First-principles data

Crystal & Symmetry & Theory & Result \\
\hline
Zn$_3$Hg$_2$Be$_2$Te$_7$ & R3m & r2SCAN+rVV10 & unit cell volume (hexagonal axes, Z = 3) 1185 Å³ \\
CrAgCaF$_6$ & P$\bar{3}$1c & PBE+U & volume of the conventional unit cell (18 atoms) 266.4 Å³; volume per atom 14.80 Å³ \\
Pb$_2$ScNbO$_6$ (PSN) & P4/mmm & MACE-MPA-0 (machine-learned potential) & cell volume V (10 atoms) 139.5 Å³ \\
Bi$_3$Ni$_2$Ho$_2$Sb & P4mm & r2SCAN meta-GGA & unit cell volume 186.2 Å³; number of atoms in the cell 8 \\
Zn$_2$AuPtSr$_2$Si$_4$ & C222 & r2SCAN+rVV10+SOC & conventional cell volume 370.3 Å³; number of formula units Z 2 \\
NaNb3O8 & P21/c & r2SCAN meta-GGA & conventional cell volume (Z = 4) 586.6 Å³ \\
Ag$_2$Ba$_3$Ge$_4$ & C2/m & r2SCAN meta-GGA & unit cell volume (Z = 2) 514.4 Å³ \\
Ga2BAs3O12 & C2 & HSE06 hybrid DFT & volume of the conventional unit cell 529.2 Å³; number of formula units Z 2; volume per atom 14.70 Å³ \\
Pt$_5$Fe$_4$ & I4/mmm & HISS & unit cell volume (Z = 2) 263.8 Å³ \\
Ta$_7$Mg$_2$H$_{11}$ & C2 & r2SCAN meta-GGA & conventional cell volume (40 atoms) 379.2 Å³ \\
ScRhP & Pnma & DFT (PBE) & volume of the unit cell 183.1 Å³; number of formula units Z 4; volume per atom 15.26 Å³ \\
Ga$_2$Ge$_2$O$_7$ & C2/m & HSE06 hybrid DFT & cell volume 247.5 Å³; number of formula units Z 2; volume per atom 11.25 Å³ \\
In$_3$NPAs & Cm & PET-OMAD-S (machine-learned potential) & conventional cell volume 269.0 Å³; number of formula units Z 2 \\
Rb$_2$Ti$_6$O$_{13}$ (rubidium hexatitanate) & C2/m & r2SCAN meta-GGA & unit cell volume (42 atoms) 546.4 Å³ \\
BiAsTeSe$_2$ & R3m & r2SCAN+rVV10 & volume of the conventional unit cell (hexagonal axes, 15 atoms) 415.7 Å³ \\
HfWSSe$_2$Te & P3m1 & SCAN+rVV10 & volume of the unit cell 277.0 Å³; number of atoms in the cell 12 \\
Ta29AsN50 & Cm & r2SCAN meta-GGA & cell volume V 2042 Å³; number of atoms in the cell 160 \\
YMg$_3$ & Pm$\bar{3}$m & DFT-LDA & volume of the conventional unit cell (4 atoms) 94.95 Å³ \\
A15 V3Pt & Pm-3n & SevenNet-0 (machine-learned potential) & unit cell volume (Z = 2) 111.9 Å³ \\
TiLiCs$_2$Cl$_6$ & Immm & r2SCAN+U+rVV10 & conventional cell volume (20 atoms) 516.2 Å³ \\
Ta$_2$N (tantalum heminitride) & P$\bar{3}$m1 & PET-MAD-S 1.6 (machine-learned potential) & volume of the conventional unit cell 40.11 Å³; number of atoms in the cell 3; volume per atom 13.37 Å³ \\
AlInAsP & Pmn2$_1$ & PET-MAD-S 1.6+D3(BJ) (machine-learned potential) & unit cell volume 190.1 Å³; number of formula units Z 2 \\
Al$_2$LuLaO$_6$ & P4/mmm & MACE-MPA-0 (machine-learned potential) & unit cell volume (Z = 1) 104.7 Å³; volume per atom 10.47 Å³ \\
Ni2Ga3 & P-3m1 & DFT (PBEsol) & unit cell volume 67.48 Å³; number of formula units Z 1 \\
RuAg & R$\bar{3}$m & PET-OMat-S (machine-learned potential) & unit cell volume (hexagonal axes, 6 atoms) 93.19 Å³ \\
Lu3Al3V2O12 & Ia-3d & r2SCAN meta-GGA & cell volume 1760 Å³; number of atoms in the cell 160 \\
Sc12AlSe16 & P2/m & r2SCAN meta-GGA & volume of the unit cell (Z = 1) 645.2 Å³ \\
Nb$_3$ZrC$_2$N$_2$ & P3m1 & DFT (PBEsol) & unit-cell volume 90.71 Å³; number of formula units Z 1 \\
LiSb$_3$O$_4$Cl$_2$ & Amm2 & DFT (PBEsol) & unit cell volume 323.0 Å³; number of formula units Z 2; volume per atom 16.15 Å³ \\
InYSi$_2$O$_7$ & C2 & PET-OMAD-S (machine-learned potential) & unit cell volume (22 atoms) 274.1 Å³ \\
BaZn2Bi2 & I4/mmm & BEEF-vdW & unit cell volume (Z = 2) 301.1 Å³ \\
Al$_3$InN$_2$P$_2$ & P3m1 & PET-MAD-S 1.6 (machine-learned potential) & unit cell volume 131.7 Å³; number of formula units Z 1; volume per atom 16.46 Å³ \\